First-principles data

CsRb3Te2 (P-4m2)
functional: hybrid DFT (HSE06)
calculated electronic band gap: 2.53 eV

Ca3TaAs3O (Pnma)
functional: DFT (r2SCAN)
average QTAIM atomic volume of Ca: 14.3 Å³
average QTAIM atomic volume of Ta: 16.7 Å³
average QTAIM atomic volume of As: 39.6 Å³
average QTAIM atomic volume of O: 17.1 Å³

molybdenum diselenide (MoSe2) (P-6m2)
functional: r2SCAN+rVV10 and r2SCAN
Fröhlich α (electrons): 0.027
conduction-band polaron binding energy: 1.0 meV
electron polaron mass: 0.63 m_0
hole Fröhlich coupling constant: 0.036
binding energy E_pol of a hole polaron: 1.3 meV
hole effective mass including the polaron correction: 1.1 m_0

Au4Mg3In5 (P-43m)
functional: DFT (r2SCAN)
minimum optical phonon frequency ω_min at the Γ point (imaginary modes negative): 64.13 cm⁻¹

Sr3Zn6Sn5 (Pmmn)
functional: DFT (r2SCAN)
calculated electronic band gap: 0.00 eV

Mg(NO3)2·2H2O (P2_1/c)
functional: DFT (r2SCAN)
r2SCAN gap without SOC: 4.04 eV

Mg2Hg2ZnTe5 (I-4m2), (001) biaxial strain, ε = -1%
functional: DFT (r2SCAN)
hole eff. mass (directional harmonic avg.): 0.245 m_0
strain energy: 0.852 meV/atom
average in-plane stress (σ_xx + σ_yy)/2 (tensile > 0): -0.433 GPa

Mn2CoAl2B2 (Cmmm)
functional: DFT (r2SCAN)
formation enthalpy: -0.44 eV atom⁻¹

skutterudite Ge3Ir2Se3
functional: DFT (r2SCAN)
bulk modulus B_0: 120 GPa

Ti2RuO6 (P4_2/mnm)
functional: hybrid DFT (HSE06)
calculated minimum vertical gap between the valence and conduction bands: 2.06 eV

Mg11Cu2Sb8 (P-1)
functional: hybrid DFT (HSE06)
calculated minimum vertical gap between the valence and conduction bands: 0.86 eV

MgBeSe2 (I-42d), interstitial H
functional: hybrid DFT (HSE06)
(+1/-1) defect level above the top of the valence band: 1.73 eV
(+1/-1) defect level below the bottom of the conduction band: 1.92 eV

Ga contact on Si(110)
functional: r2SCAN with HSE06 band edges
n-SBH: 0.736 eV
p-SBH: 0.383 eV
experimental value: Ga on Si: Schottky barrier for electrons 0.72 eV (C-V)

CaGaIrO6 (P-31c), at a temperature of 600 K
functional: DFT (r2SCAN)
cutoff frequency for 50% of the phonon heat transport in 100 nm grains: 60 cm⁻¹
cutoff frequency for 90% of the phonon heat transport in 100 nm grains: 181 cm⁻¹

Li2HgGeSe4 (I-42m)
functional: r2SCAN+rVV10
average frequency weighted by the Li partial VDOS: 348 cm⁻¹
average frequency weighted by the Hg partial VDOS: 57 cm⁻¹
average frequency weighted by the Ge partial VDOS: 202 cm⁻¹
average frequency weighted by the Se partial VDOS: 138 cm⁻¹

Zn2NCl (Pna21)
functional: DFT (r2SCAN)
magnitude of C_Q(Cl): 8.95 MHz
highest NQR transition frequency for Cl: 5.13 MHz